DFT results

Crystal	Space group	System	Functional	Result
WPd2	I4/mmm	-	DFT-r2SCAN	elastic constant (C11) 421 GPa; elastic constant (C12) 107 GPa; elastic constant (C13) 165 GPa; elastic constant (C33) 330 GPa; elastic constant (C44) 112 GPa; elastic constant (C66) 47.2 GPa
Na<sub>2</sub>BiNbO<sub>6</sub>	R3	-	DFT-r2SCAN	density 5.41 g/cm³; energy above competing phases 45 meV/atom; cohesive energy 4.76 eV/atom
Ta2Zn3Al3	Pmmm	-	DFT-r2SCAN	bulk modulus 143 GPa
MgPu<sub>2</sub>Cl<sub>6</sub>	C2/m	-	r²SCAN+rVV10	site moments (Pu) 5.16 μB
rhombohedral Ba<sub>3</sub>Nb<sub>2</sub>O<sub>8</sub>(0001)/rhombohedral Tl<sub>2</sub>O(0001) heterojunction	-	-	r²SCAN+rVV10 with HSE06 band edges	valence offset (film less substrate) -1.03 eV; conduction offset (film less substrate) 4.19 eV
Na2InAlGe4	Cc	temperature: 300	r²SCAN+rVV10	lattice thermal conductivity in its best direction at 300 K by the Boltzmann equation in r2SCAN 1.08 W/(m K); mean lattice thermal conductivity with one isotope of each element at 300 K by the Boltzmann equation in r2SCAN 0.98 W/(m K); share of the heat-carrying phonons' scattering that is by four-phonon collisions at 300 K by the Boltzmann equation in r2SCAN 18.3 %; free path beyond which half of the heat is carried at 300 K by the Boltzmann equation in r2SCAN 14.7 nm; lattice thermal conductivity along a at 300 K by the Boltzmann equation in r2SCAN 1.07 W/(m K); lattice thermal conductivity along b at 300 K by the Boltzmann equation in r2SCAN 0.92 W/(m K)
LaPtIn<sub>3</sub>	I4mm	under biaxial strain of -1% in the (001) plane	PET-OMAD-S (machine-learned potential)	lowest optical phonon at the zone centre (negative if imaginary) 43.63 cm⁻¹
BiGaV<sub>2</sub>O<sub>8</sub>	P-3m1	-	DFT-r2SCAN	electron density of states mass 6.2 m_e; effective density of conduction states at 300 K 3.8e+20 per cm³; distance to the next conduction band 0.00 eV; hole mass 1.9 m_e; hole density of states mass 4.7 m_e; effective density of valence states at 300 K 2.5e+20 per cm³
Ce<sub>3</sub>ZnS<sub>6</sub>	Cmc2<sub>1</sub>	-	DFT-r2SCAN	volume 24.4 Å³ per atom
NiRhZn3	Cmcm	-	DFT-r2SCAN	states at the Fermi level 0.29 per eV per atom
Sr<sub>6</sub>IrGa	Amm2	-	DFT-r2SCAN	mean Bader basin volume (Sr) 43.9 Å³; mean Bader basin volume (Ir) 42.5 Å³; mean Bader basin volume (Ga) 37.1 Å³
ZrCu2In	Fm-3m	at 8 GPa	TPSS	density of states within about 0.2 eV of the Fermi level 0.313 states/eV per atom; mean Fermi velocity 7.142 10⁵ m/s
NiHfF<sub>6</sub>	R-3	-	r²SCAN+U	density 5.15 g/cm³; energy above competing phases 13 meV/atom
Sm<sub>3</sub>Au<sub>3</sub>Bi<sub>4</sub>	I-43d	Ba substitutional on Au (Ba<sub>Au</sub>), in the growth environment that most promotes this defect	r²SCAN+rVV10 with HSE06 band edges	formation energy with Fermi level in mid gap 5.46 eV
Ti<sub>4</sub>Sb<sub>2</sub>N	Pbam	-	DFT-r2SCAN	states at the Fermi level 0.63 per eV per atom
CsAgMnBr<sub>4</sub>	P2<sub>1</sub>/m	-	r²SCAN+U+rVV10	largest spin moment within a sphere 4.38 μB
NaRaPO<sub>4</sub>	P3m1	-	DFT-r2SCAN	energy above hull 1 meV/atom; cohesive energy 5.28 eV/atom; density 5.48 g/cm³; formation energy with spin-orbit coupling -2.804 eV/atom
La<sub>6</sub>BO<sub>6</sub>N<sub>3</sub>	Cmcm	(011) facet, ON (out of LaO<sub>2</sub>N) termination above LaO (out of LaO<sub>2</sub>N) and La, from the bulk band edges	DFT-r2SCAN	surface ionization energy 3.57 eV
Ho3CrO6	R-3	-	r²SCAN+rVV10	formation energy -3.61 eV per atom
CuAuS	Cmcm	-	DFT-r2SCAN	gap slope with pressure -5.4 meV/GPa; calculated gap slope with log volume 0.37 eV; calculated least direct gap slope with log volume 0.12 eV; hydrostatic bulk modulus 67.5 GPa
HgZn3Te4	Pmn21	-	r²SCAN+rVV10	mean on site force constant (Hg) 68 N/m; mean on site force constant (Zn) 85 N/m; mean on site force constant (Te) 120 N/m
cubic CsH(100)/tetragonal BaAu<sub>2</sub>O<sub>4</sub>(112) heterojunction	-	-	r²SCAN+rVV10 with HSE06 band edges	valence offset (film less substrate) 0.75 eV; conduction offset (film less substrate) 0.97 eV
C<sub>11</sub>H<sub>9</sub>N<sub>5</sub>O<sub>8</sub>	Cc	-	DFT-HSE06	calculated band gap 2.52 eV
LaYPt2Ge4	Immm	-	DFT-r2SCAN	resistivity times mean free path along worst axis 39.6 ×10⁻¹⁶ Ω m²